r²SCAN predicts that orthorhombic Mn5Rh6Al in Cmmm, no. 65 has a net magnetic moment of 0.00 μB per formula unit.

PBEsol0 gives NiBi2SnO6 in R3 (remark: another spin order may be lower) a net magnetic moment of 2.0 μB per formula unit.

r2SCAN+rVV10 gives cubic cesium iodate in Pm-3m, no. 221 a net magnetic moment of 0.00 μB per formula unit.

r2SCAN+rVV10 gives BaGa2As2O7 in R32 a net magnetic moment of 0.00 μB per formula unit.

r²SCAN predicts that ScZr5N6 in C2/m has a net magnetic moment of 0.00 μB per formula unit.

r2SCAN+U predicts that tetragonal Sr2CrO4 in I4/mmm, no. 139 has a net magnetic moment of 0.00 μB per formula unit.

sX-LDA predicts that monoclinic Ba4CoCuO6 in C2/m, no. 12 (remark: doubtful; another spin order may be lower) has a net magnetic moment of 2.00 μB per formula unit.

r2SCAN+rVV10 predicts that orthorhombic NiAlSb in Pmmn, no. 59 has a net magnetic moment of 0.00 μB per formula unit.

r²SCAN gives monoclinic MnPdO4 in P2_1/c, no. 14 a net magnetic moment of 0.00 μB per formula unit.

rMS-RPBEl predicts that tetragonal Ta4TiCrFe2 in P4/mmm, no. 123 (remark: another spin order may be lower) has a net magnetic moment of 0.77 μB per formula unit.

r²SCAN predicts that Co4PdPt3 in Cm (remark: another spin order may be lower) has a net magnetic moment of 9.70 μB per formula unit.

PBEsol+SOC predicts that tetragonal RhNi3Cu4 in I4/mmm, no. 139 (remark: another spin order may be lower) has a net magnetic moment of 1.33 μB per formula unit.

r2SCANh predicts that LuBiO3 in P21/m has a net magnetic moment of 0.00 μB per formula unit.

HISS predicts that monoclinic Mg3VO4 in P2/c, no. 13 has a net magnetic moment of 0.00 μB per formula unit.

r2SCAN+U+rVV10 predicts that BiPdO3 in C2/c has a net magnetic moment of 0.00 μB per formula unit.

GGA-PBE predicts that CaPtIn in Pnma has a net magnetic moment of 0.00 μB per formula unit.